MnB4 (Immm)
functional: r2SCAN
total spin moment: 0.00 μB per formula unit

hexagonal perovskite Ba5Nb4O15
functional: r2SCAN
total spin moment: 0.00 μB per formula unit